compound, space group, method, intensity reflection coefficient at 450 nm [%], intensity reflection coefficient at 550 nm [%], intensity reflection coefficient at 633 nm [%], intensity reflection coefficient at 650 nm [%]
ThB2C, R-3m, r²SCAN, 45, 48, 48, 47
Ba2Au4Ge5, Fmmm, r²SCAN, 49, 56, 63, 64
Ag5BiS6, C2/m, r²SCAN, 29, 39, 52, 54
CaCu2Al3, P6/mmm, r²SCAN, 61, 64, 65, 64
Lu2Os2Si2C, C2/m, r²SCAN, 45, 41, 45, 46
YNiSn3, I4mm, r²SCAN, 59, 63, 66, 65
LaSc2Pd3, P4/mmm, r²SCAN, 40, 48, 58, 59
γ-molybdenum ditelluride, -, r2SCAN+rVV10, 44, 42, 40, 40
La3NiPt3, Imm2, r²SCAN, 49, 46, 50, 51
Pd2Pt5P2, P-1, r²SCAN, 52, 56, 58, 59
VMo2, Cmcm, r²SCAN, 56, 60, 60, 61
La2Y3ScTe6, C2/m, r2SCAN+rVV10, 14, 18, 34, 36
NaTiSe2, R-3m, r²SCAN, 28, 27, 22, 21
Y2ScAs3, P-3m1, r²SCAN, 37, 38, 38, 39
BaPdAuSn2, P4/nmm, r²SCAN, 43, 53, 60, 60
BaNi2Sn2, C2/m, r²SCAN, 36, 48, 50, 51
Fe3Pt, Pmmm, r²SCAN, 56, 58, 58, 59
BaSr3Pd8, R3m, r²SCAN, 44, 59, 53, 52
Y4Rh2Pd, I-42d, r²SCAN, 52, 56, 57, 56
ZrMnC, P-62m, r²SCAN, 46, 55, 54, 53
SrTcMnP2, I-4m2, r²SCAN, 42, 47, 45, 45
SrYAu2Ga2, P-3m1, r²SCAN, 40, 53, 59, 60
Nb5Si2Sb, I4/mcm, r²SCAN, 47, 51, 51, 51
Ag5Al2, C2/c, r²SCAN, 60, 60, 70, 72